DFT results

orthorhombic C₁₂H₁₃ClN₂O in Pmn2₁, no. 31
functional: HSE06 hybrid DFT
computed band gap E_g: 3.9 eV

monoclinic Pb₂UO₅ in P2₁/c, no. 14
functional: HSE06 hybrid DFT
computed direct band gap: 3.01 eV
computed band gap including spin-orbit coupling: 2.79 eV

Mg2ZnMoN4 in I-42m
functional: r2SCAN meta-GGA
V_zz at the Mg nucleus: -0.58 ×10²¹ V/m²
Mg-site field-gradient asymmetry parameter: 0.00
magnitude of e²qQ/h at the Mg site: 2.77 MHz
highest Mg NQR frequency: 0.832 MHz
V_zz at the Zn nucleus: 3.11 ×10²¹ V/m²
Zn-site field-gradient asymmetry parameter: 0.00

rhombohedral In₆MoO₁₂ in R3̄, no. 148, against: water
functional: DD-RSH-CAM
computed E_g (DD-RSH-CAM): 4.52 eV

monoclinic NiCo₂Se₄, neutral vacancy on the Ni sublattice, Ni-rich conditions
functional: r2SCAN meta-GGA
energy of formation with atoms fixed at their unrelaxed positions: 0.33 eV
change in total magnetic moment: 1.3 μB

monoclinic Ti₆C₂ON₃ in C2/m, no. 12
functional: r2SCAN meta-GGA
elastic stiffness constant C46: 11.6 GPa

tetragonal MgHgCd₂Se₄ in I4̄2m, no. 121, La replacing Hg, under the most favorable growth conditions for the defect
functional: r2SCAN+rVV10 with HSE06 band edges
ΔE_f(q = +1) with the Fermi energy at the VBM: 0.27 eV
ΔE_f(q = 0) with the Fermi energy at the VBM: 1.86 eV

cubic Mn₃GaC in Pm3̄m, no. 221
functional: r2SCAN meta-GGA
bulk modulus B_0: 115 GPa

cubic BaZn₃Sn₄O₁₂ in Im3̄, no. 204, Zn antisite on the Sn site, under the most favorable growth conditions for the defect
functional: r2SCAN with HSE06 band edges
ΔE_f(q = -2) with the Fermi energy at the VBM: 5.84 eV

trigonal ytterbium(II) bromide in P3̄m1, no. 164
functional: r2SCAN+rVV10
density: 5.87 g/cm³
cohesive energy E_c: 3.92 eV atom⁻¹

triclinic Y₂Cu₂Sn₂Se₅S in P1, no. 1
functional: r2SCAN meta-GGA
remark: doubtful: this method may have relaxed the cell to another structure than the given one
computed band gap E_g: 1.4 eV

tetragonal magnesium oxide in P4₂/mnm, no. 136
functional: r2SCAN meta-GGA
distance to the convex hull: 140 meV per atom
cohesive energy E_c: 5.11 eV atom⁻¹
density: 2.71 g/cm³
experiment: MgO (periclase, Fm-3m): density = 3.57 g/cm³; MgO (rocksalt (B1), Fm-3m): cohesive energy = 5.165 eV per atom

orthorhombic Ti₆TaFe₅ in Immm, no. 71
functional: r2SCAN+SOC
m_L(Ta) with spins along the c direction: -0.042 μB
orbital moment per Ta atom (M ∥ a): -0.037 μB

amorphous 58.8TiO₂–17.6Ta₂O₅–23.5ZrO₂ (mol%)
functional: r2SCAN+rVV10
remark: a learned potential made the glass
Cahill-Pohl minimum thermal conductivity at 300 K: 0.98 W/m-K
high-T Cahill-Watson-Pohl minimum thermal conductivity: 1.1 W/m-K
speed of sound (longitudinal): 5.22 km s⁻¹
shear wave velocity: 2.69 km s⁻¹

orthorhombic NaMgIrO₄ in Imma, no. 74
functional: r2SCAN meta-GGA
energy separation to the next valence band of the same spin: 0.00 eV

orthorhombic La₂BiAs₃ in Imm2, no. 44
functional: r2SCAN+rVV10
bulk modulus B_0: 64 GPa

monoclinic Tl₃ErSb₂S₆ in C2/m, no. 12
functional: r2SCAN+rVV10
V_zz at the Sb nucleus: -0.74 ×10²¹ V/m²
Sb-site field-gradient asymmetry parameter: 0.04
magnitude of e²qQ/h at the Sb site: 9.77 MHz
highest Sb NQR frequency: 2.93 MHz

monoclinic strontium monofluorophosphate(001) slab in P2₁/c, no. 14, O termination above OF, from the bulk band edges
functional: r2SCAN meta-GGA
surface EA: 1.2 eV

orthorhombic Si₈C₇Ge in Amm2, no. 38, N replacing C (site 1 of 4), site fraction 1/14
functional: r2SCAN meta-GGA
substitution energy E_sub: -0.2 eV

monoclinic Y₄PtPSe₂ in P2/m, no. 10
functional: r2SCAN meta-GGA
wavelength at the reflectance minimum: 650 nm
R_min at the reflectivity dip: 18 %

monoclinic C₃H₃O₃N₂Br in P2₁/m, no. 11
functional: r2SCAN+rVV10
N 2p orbital occupancy per atom: 2.8
barycentre of the filled part of the N 2p band referenced to the valence band edge E_v: -5.61 eV
Br 4p orbital occupancy per atom: 4.9
barycentre of the filled part of the Br 4p band referenced to the valence band edge E_v: -2.93 eV

MgCdSi2As4 in I-4, Mg on Cd's site, in the growth that favours it most
functional: r2SCAN with HSE06 band edges
ΔE_f(q = 0) with the Fermi energy at the VBM: -0.03 eV

monoclinic Pd₈AgTe₂ in C2/m, no. 12
functional: r2SCAN meta-GGA
average Bader volume of Pd: 16.3 Å3
average Bader volume of Ag: 15.7 Å3
average Bader volume of Te: 19.8 Å3

orthorhombic AgScZrSe₄ in Imma, no. 74
functional: r2SCAN+rVV10 shifted to the HSE06 gap
computed energy difference ΔE (absorption onset minus band gap): 0.13 eV
direct absorption edge (α = 10 μm⁻¹): 2.23 eV
optical absorption coefficient for vertical transitions at a wavelength of 589 nm: 7.0 per μm
maximum theoretical PV efficiency for a 0.5-micrometer-thick absorber (direct absorption only): 26.2 %